| Formula | Space group | Case | Functional | Result | experiment |
|---|---|---|---|---|---|
| YNiHgGe2 | No. 119 | ε_biax = +1.5% in the (001) plane | PBEsol+DMFT | electronic specific heat coefficient Cel/T 3.655 mJ/(mol K²) | - |
| Sr2Pt7AlP3 | I-4m2 | - | r2SCAN | ΔE_hull 7 meV per atom; atomisation energy per atom 5.36 eV atom⁻¹; electronic DOS g(EF) 0.33 per eV per atom; γ_bare 10.0 mJ/(mol K²); ρ 12.22 g/cm^3; heat of formation with spin-orbit effects included -0.936 eV atom⁻¹ | - |
| Rh2ZnIn | No. 123 | - | PBEsol+DMFT | electronic specific heat coefficient Cel/T 3.660 mJ/(mol K²) | - |
| vanadium monosulfide (VS) | No. 194 | - | r2SCAN | vib. entropy (50 K) 2.0 J/(mol K); vib. entropy (100 K) 10.6 J/(mol K); vib. entropy (200 K) 31.8 J/(mol K); vib. entropy (298 K) 48.4 J/(mol K); vib. entropy (600 K) 81.0 J/(mol K); vib. entropy (1000 K) 106.0 J/(mol K) | standard entropy 60.7 J/(mol K) (B8, 298 K) |
| ordered BaGe1.5Si0.5 | No. 69 | - | r2SCAN | ΔE_hull 85 meV per atom; atomisation energy per atom 3.90 eV atom⁻¹; electronic DOS g(EF) 0.37 per eV per atom; γ_bare 2.61 mJ/(mol K²); ρ 5.15 g/cm^3 | - |
| Sc2Hf3Zn2 | No. 160 | - | r2SCAN | ΔE_hull 92 meV per atom; atomisation energy per atom 4.44 eV atom⁻¹; electronic DOS g(EF) 0.49 per eV per atom; γ_bare 8.12 mJ/(mol K²); ρ 8.85 g/cm^3; heat of formation with spin-orbit effects included -0.140 eV atom⁻¹ | - |
| Nb2AlC MAX phase | P63/mmc | - | r2SCAN | isobaric heat capacity at room temperature 82.4 J/(mol K); specific heat c at room temperature 0.367 J/(g K); electronic contribution to the heat capacity 1.2 J/(mol K) | heat capacity 86 J/(mol K) (ceramic, 298 K) |
| shandite Rh3Sn2S2 | - | - | r2SCAN | ΔE_hull 15 meV per atom; atomisation energy per atom 4.66 eV atom⁻¹; electronic DOS g(EF) 0.53 per eV per atom; γ_bare 8.75 mJ/(mol K²); ρ 8.14 g/cm^3; heat of formation with spin-orbit effects included -0.546 eV atom⁻¹ | density 8.243 g/cm³ (trigonal, X-ray density) |